film of copper(111) on aluminum fluoride (10−10) by r2SCAN+rVV10 (remark: this method failed a lab check: a work of adhesion's change between two substrates) => work of separation (WoS) 0.22 J/m^2, Wad (capped at 2γ_metal) 0.22 J/m^2, contact angle 152 °
Pd(111) on IrO2(110) (rutile structure) by r2SCAN+rVV10 => work of separation (WoS) 2.24 J/m^2, Wad (capped at 2γ_metal) 2.24 J/m^2, contact angle 79 °, interfacial distance 1.62 angstrom
orthorhombic SrSn(111)/sulvanite-type copper vanadium selenide (110) junction by r2SCAN+rVV10 (remark: this method failed a lab check: work of separation) => work of interfacial separation 1.08 J/m^2
P42/mnm NiF2(100) on Fd-3m Si(110) by r2SCAN+rVV10 => work of interfacial separation 1.41 J/m^2, shortest film–substrate distance 1.69 angstrom, interface dipole potential step ΔV 0.575 eV
I-42m Cu2ZnGeSe4(101) on Pnnm FeSe2(101) by r2SCAN+rVV10 => work of interfacial separation 0.663 J/m^2, shortest film–substrate distance 2.38 angstrom, interface dipole potential step ΔV 0.374 eV
cubic cadmium fluoride (110)/hexagonal aluminum nitride (11-20) junction by r2SCAN+rVV10 => work of interfacial separation 2.09 J/m^2, shortest film–substrate distance 1.74 angstrom, interface dipole potential step ΔV -0.0216 eV
cubic SnF3(110)/hexagonal tungsten diselenide (0001) junction by r2SCAN+rVV10 => work of interfacial separation 0.209 J/m^2, shortest film–substrate distance 3.04 angstrom, interface dipole potential step ΔV 0.209 eV
orthorhombic germanium difluoride (101)/orthorhombic beryllium silicon nitride (010) junction by r2SCAN+rVV10 => work of interfacial separation 1.87 J/m^2, shortest film–substrate distance 1.62 angstrom, interface dipole potential step ΔV -0.376 eV
tetragonal tin(110)/tetragonal Hf3Si2(100) junction, fit 4 by r2SCAN+rVV10 => work of interfacial separation 2.45 J/m^2, shortest film–substrate distance 2.63 angstrom, contact potential difference Φ(Sn) − Φ(Hf3Si2) 1.11 eV
titanium disilicide (111) (Fddd)/α-Pt2Si(100) junction by r2SCAN+rVV10 => work of interfacial separation 2.98 J/m^2, shortest film–substrate distance 2.34 angstrom, contact potential difference Φ(TiSi2) − Φ(Pt2Si) -0.73 eV
orthorhombic strontium bismuth tantalate (100)/tetragonal Sr3Ti2O7(001) junction by r2SCAN+rVV10 => work of interfacial separation 1.51 J/m^2, shortest film–substrate distance 2.17 angstrom, interface dipole potential step ΔV 3.21 eV
tantalum nitride (10-10) (P-62m)/orthorhombic AuSn4(001) junction by r2SCAN+rVV10 => work of interfacial separation 2.36 J/m^2, shortest film–substrate distance 2.32 angstrom, contact potential difference Φ(TaN) − Φ(AuSn4) 0.416 eV
R-3c Ga2O3(0001) on Fm-3m Li2O(111) by r2SCAN+rVV10 => work of interfacial separation 1.51 J/m^2, shortest film–substrate distance 1.87 angstrom, interface dipole potential step ΔV 2.83 eV
cubic rubidium germanium iodide (100)/monoclinic Ga4GeO8(001) junction by r2SCAN+rVV10 => work of interfacial separation 0.447 J/m^2, shortest film–substrate distance 1.96 angstrom, interface dipole potential step ΔV 0.735 eV
I-42d CdSnP2(110) on F-43m InP(110) by r2SCAN+rVV10 => work of interfacial separation 1.63 J/m^2, shortest film–substrate distance 2.52 angstrom, interface dipole potential step ΔV 0.0419 eV
cubic silicon(111)/rhombohedral rhodium trifluoride (0001) junction by r2SCAN+rVV10 => work of interfacial separation 3.95 J/m^2, shortest film–substrate distance 1.65 angstrom, interface dipole potential step ΔV -1.53 eV
Fd-3m Ca2Nb2O7(110) on P2/c Lu2WO6(001) by r2SCAN+rVV10 => work of interfacial separation 1.44 J/m^2, shortest film–substrate distance 1.85 angstrom, interface dipole potential step ΔV -0.202 eV
hexagonal titanium diboride (10-12)/orthorhombic Na2PtO2(001) junction by r2SCAN+rVV10 (remark: this method failed a lab check: work of separation) => work of interfacial separation 1.37 J/m^2
R-3m NaInS2(10-14) on Pnma CaTiO3(010) by r2SCAN+rVV10 => work of interfacial separation 1.25 J/m^2, shortest film–substrate distance 2.29 angstrom, interface dipole potential step ΔV 2.03 eV
film of platinum(001) on Ti-terminated lead titanate (100) by r2SCAN+rVV10 (remark: this method failed a lab check: a work of adhesion's change between two substrates) => work of separation (WoS) 1.37 J/m^2, Wad (capped at 2γ_metal) 1.37 J/m^2, contact angle 117 °
P63mc InN(11-20) on P63/mmc WS2(0001) by r2SCAN+rVV10 => work of interfacial separation 0.45 J/m^2, shortest film–substrate distance 2.95 angstrom, interface dipole potential step ΔV 0.44 eV
orthorhombic molybdenum trioxide (100)/tetragonal AlInP2(100) [zincblende (110)] junction by r2SCAN+rVV10 => work of interfacial separation 0.840 J/m^2, shortest film–substrate distance 1.67 angstrom, interface dipole potential step ΔV 0.969 eV
β-KBiS2(10-11)/hexagonal molybdenum ditelluride (0001) junction, fit 2 by r2SCAN+rVV10 => work of interfacial separation 0.240 J/m^2, shortest film–substrate distance 3.38 angstrom, interface dipole potential step ΔV -0.182 eV
cubic zinc selenide (110)/orthorhombic lead zirconate (100) junction, fit 3 by r2SCAN+rVV10 => work of interfacial separation 0.615 J/m^2, shortest film–substrate distance 1.98 angstrom, interface dipole potential step ΔV 0.733 eV
cubic HfRu(100)/orthorhombic strontium metavanadate (100) junction by r2SCAN+rVV10 (remark: this method failed a lab check: work of separation) => work of interfacial separation 3.34 J/m^2
cubic gallium antimonide (110)/cubic indium arsenide (110) junction by r2SCAN+rVV10 => work of interfacial separation 1.39 J/m^2, shortest film–substrate distance 2.45 angstrom, interface dipole potential step ΔV -0.00473 eV
hexagonal chromium aluminum carbide (0001)/cubic HfRu(100) junction by r2SCAN+rVV10 => work of interfacial separation 4.71 J/m^2, shortest film–substrate distance 2.36 angstrom, contact potential difference Φ(Cr2AlC) − Φ(HfRu) 0.55 eV
Fdd2 Y3Ge5(011) on Fm-3m Cu(100) by r2SCAN+rVV10 => work of interfacial separation 2.32 J/m^2, shortest film–substrate distance 2.34 angstrom, contact potential difference Φ(Y3Ge5) − Φ(Cu) -0.154 eV
cubic FeNi3(111)/orthorhombic disilicon dinitride oxide (010) junction by r2SCAN+rVV10 (remark: this method failed a lab check: work of separation) => work of interfacial separation 2.36 J/m^2
cubic vanadium nitride (100)/rhombohedral lithium cobalt oxide (10-14) junction by r2SCAN+rVV10 (remark: this method failed a lab check: work of separation) => work of interfacial separation 2.61 J/m^2
R3m GeTe(11-20) on Pca21 ZrO2(110) by r2SCAN+rVV10 => work of interfacial separation 0.76 J/m^2, shortest film–substrate distance 1.89 angstrom, interface dipole potential step ΔV 1.74 eV
hexagonal Ti2AlC(0001)/tetragonal Bi2OS2(001) junction by r2SCAN+rVV10 (remark: this method failed a lab check: work of separation) => work of interfacial separation 3.72 J/m^2